r²SCAN run on NaMgCuF6 [P312] finished: unit cell volume (9 atoms) = 109.8 Å³
HSE06+D3 run on Ga2InN3 [#36] finished: unit cell volume (Z = 4) = 295.0 Å³, volume per atom = 12.29 Å³
r2SCAN+rVV10 run on Al5Mg3BiTe9 [#1] finished: unit cell volume = 582.1 Å³, number of formula units Z = 1
r2SCAN+rVV10 run on HgTl2I4 [#55] finished: unit cell volume (14 atoms) = 560.7 Å³
r²SCAN run on Al3Te4 [Fd-3m] finished: unit cell volume (56 atoms) = 1574 Å³
PBE run on Sc2RuSi2 [C2/m] finished: unit cell volume = 345.8 Å³, number of formula units Z = 4
PBE run on AgMoO3 [Pm-3m] finished: unit cell volume (Z = 1) = 60.73 Å³
HSE06 run on NaLiZnTe2 [P3m1] finished: unit cell volume (5 atoms) = 132.5 Å³
r²SCAN run on Cu4PtAl5 [P4/mmm] finished: unit cell volume = 133.4 Å³, number of atoms in the cell = 10, volume per atom = 13.34 Å³
rev-vdW-DF2 run on Sn4SeTe7 [#8] finished: unit cell volume = 826.0 Å³, number of atoms in the cell = 24, volume per atom = 34.42 Å³
vdW-DF-cx run on Pd2K4PoSe2S [#25] finished: unit cell volume = 276.4 Å³, number of atoms in the cell = 10
HSE06 run on Mo2Ru2Si3Ge [#99] finished: unit cell volume (8 atoms) = 106.1 Å³
r²SCAN run on LiScO2 (lithium scandate) [#141] finished: unit cell volume = 161.9 Å³, number of formula units Z = 4, volume per atom = 10.12 Å³
PBE+D3(BJ) run on 1T-SnSSe finished: unit cell volume = 71.77 Å³, number of formula units Z = 1
r²SCAN run on BaYAu2Si2 [P-3m1] finished: unit cell volume (Z = 1) = 143.2 Å³, volume per atom = 23.86 Å³
PBEsol run on NiIr2Fe [#187] finished: unit cell volume = 49.87 Å³, number of atoms in the cell = 4
r2SCAN+rVV10 run on SiN2O7 [#2] finished: unit cell volume = 499.6 Å³, number of atoms in the cell = 40
r2SCAN+U run on Mo3IrScO12 [#148] finished: unit cell volume (hexagonal axes, 102 atoms) = 1866 Å³, volume per atom = 18.29 Å³
r²SCAN run on AgSrBa [#107] finished: unit cell volume = 243.5 Å³, number of formula units Z = 2, volume per atom = 40.58 Å³
PBEsol run on Cu5FeZr6 [#71] finished: unit cell volume (24 atoms) = 396.5 Å³, volume per atom = 16.52 Å³
r²SCAN run on Hf15AuC8N8 [P1] finished: unit cell volume = 391.4 Å³, number of formula units Z = 1
r2SCAN+rVV10 run on Cs2AgTaS4 [Fddd] finished: unit cell volume = 2036 Å³, number of atoms in the cell = 64
r²SCAN run on Fe2(OH)3Cl (ferrous hydroxychloride) [#148] finished: unit cell volume (hexagonal axes) = 605.3 Å³, number of formula units Z = 6
PBEsol run on cubic lithium bismuthide finished: unit cell volume (Z = 4) = 293.4 Å³, volume per atom = 18.34 Å³